Computed values

Ga3AlPBi3 [Pmm2] was studied in PET-MAD-S 1.6 (machine-learned potential), where its unit-cell volume (Z = 1) equals 229.5 Å³.

BiHgAuS3 [Cc] was studied in r2SCAN+rVV10, where its unit cell volume equals 609.8 Å³ and its number of formula units Z equals 4.

Within PET-MAD-S 1.6 (machine-learned potential), Mg2CdSc6In3 [C2/m] is found to have a unit cell volume (24 atoms) of 536.3 Å³.

LaB7C [P-6m2] was studied in MACE-MPA-0 (machine-learned potential), where its unit cell volume (9 atoms) equals 123.5 Å³.

BaZnGeS4 [I222] was studied in DFT (r2SCAN), where its cell volume V (14 atoms) equals 362.3 Å³.

MnPd12Bi3 [Im-3m] was studied in DFT (r2SCAN), where its cell volume (Z = 2) equals 531.8 Å³ and its volume per atom equals 16.62 Å³.

Within DFT-PBE, SrMgZn [Pnma] is found to have a unit cell volume (Z = 4) of 337.4 Å³ and a volume per atom of 28.12 Å³.

U2W [I4/mmm] was studied in DFT (r2SCAN), where its volume of the conventional unit cell (6 atoms) equals 113.3 Å³.

Nb2Mo5 [I4/mmm] was studied in DFT-PBEsol, where its unit-cell volume equals 222.4 Å³ and its number of formula units Z equals 2.

SrCO3 [Imm2] was studied in r2SCAN+D3(BJ), where its unit-cell volume (10 atoms) equals 135.6 Å³.

KAs [P2_12_12_1] was studied in DFT (r2SCAN), where its volume of the unit cell (16 atoms) equals 501.8 Å³.

12R-PbI2 [R-3m] was studied in rVV10, where its cell volume (hexagonal axes, Z = 6) equals 770.5 Å³.

Within PET-OMat-S (machine-learned potential), PdPb3 [Pmmn] is found to have a unit-cell volume (8 atoms) of 221.7 Å³.

Within r2SCAN+rVV10, C23H16 [P2_1] is found to have a unit cell volume (Z = 2) of 719.9 Å³.

Within DFT-PBEsol, SnSi3O8 [P3] is found to have a unit cell volume of 211.4 Å³ and a number of formula units Z of 1.

orthorhombic tridymite (SiO2) [C222_1] was studied in DFT-PBEsol, where its cell volume V equals 366.2 Å³ and its number of formula units Z equals 8.